Simulation summary

## zinc-blende InAs (F-43m), interstitial Cu
DD-RSH-CAM results
(0/+) CTL above the VBM: 0.47 eV
(0/+) CTL below the CBM: 0.00 eV

## CaLa$_{2}$MoO$_{6}$ (P2$_{1}$/c)
r²SCAN+U results
V/N: 14.1 Å^3/atom

## CdS (R3m)
r²SCAN+rVV10 results
slope of E$_{g}$ versus pressure: 37.2 meV/GPa
calculated volumetric deformation potential of the energy gap: -2.34 eV
calculated dE_g^dir/d ln V: -2.34 eV
bulk modulus: 63.0 GPa
observed: CdS (P63mc): pressure slope of the gap = 45 meV/GPa (direct), bulk modulus = 62 GPa

## RhNiSi$_{2}$ (P4mm)
SevenNet-l3i5 (machine-learned potential) results
remark: doubtful: it relaxed to a cell whose proportions differ from the given one's by over 8%; without LO-TO splitting
maximum zone-center phonon frequency (no LO-TO splitting): 385 1/cm

## V$_{2}$MnRh$_{3}$ (Cmmm)
r2SCAN results
real part of the dielectric constant at a wavelength of 633 nm: 1.5
imaginary permittivity ε″ at 633 nm: 40

## SiTe (Cmc2$_{1}$)
r²SCAN+rVV10 results
ΔE$_{f}$: -0.02 eV atom⁻¹

## MnCoSe2 (P-4m2), sheet, 1 layer
MVS results
net magnetic moment μ: 1.63 μ_B/atom

## AgTi$_{2}$(AsO$_{4}$)$_{3}$ (R-3c)
r2SCAN results
first-neighbor distance r(As–O): 1.67 Å
first-neighbor distance r(Ti–O): 1.90 Å
first-neighbor distance r(Ag–O): 2.50 Å

## BaMgAu$_{2}$Ga (I-4m2), neutral Mg-on-Au antisite defect, 25-atom supercell, referenced to the pure elements
mBEEF results
remark: doubtful: it includes the strain energy of another functional's geometry
E$_{f}$: 1.73 eV

## Ti$_{4}$Pt$_{5}$Al (P4/mmm)
r2SCAN results
density of states at the Fermi energy: 0.70 per eV per atom

## In$_{2}$AlAsSe$_{3}$ (P222$_{1}$)
r²SCAN+rVV10 results
remark: without LO-TO splitting
maximum zone-center phonon frequency (no LO-TO splitting): 443 1/cm

## HfZrO$_{4}$ (Pc), La incorporated on the Hf sublattice complexed with Ta incorporated on the Hf sublattice, long-range-ordered alloy
PBE0 results
remark: the host may rearrange around La_Hf–Ta_Hf(+2)
(+/2+) CTL above the VBM: 0.80 eV